Compound & Space group & Functional & E_hull [meV/atom] & Energy of cohesion [eV/atom] & Fermi-level density of states [per eV per atom] & Band-structure Sommerfeld coefficient γ_band [mJ/(mol K²)] & Mass density [g cm⁻³] & Formation energy with SOC [eV/atom] \\
\hline
monoclinic In2SnSb3 & Cc, monoclinic & r2SCAN+rVV10 & 107 & 2.89 & 0.33 & 4.74 & 5.53 & -0.032 \\
tetragonal Ba2Pt3InSn4 & P-4m2, tetragonal & r2SCAN & 27 & 4.43 & 0.40 & 9.5 & 9.52 & -0.754 \\
tetragonal W5As4 & I4/m, tetragonal & r2SCAN & 30 & 5.74 & 0.34 & 7.20 & 13.28 & -0.019 \\
tetragonal ScHf3As4 & I4/mmm, tetragonal & r2SCAN & 48 & 5.54 & 0.36 & 6.88 & 9.23 & -1.216 \\